DFT results

Compound, Symmetry, Theory, Fermi-level density of states [per eV per atom]
Hf2CoPdCu2Al2, P-4m2, r2SCAN meta-GGA, 0.33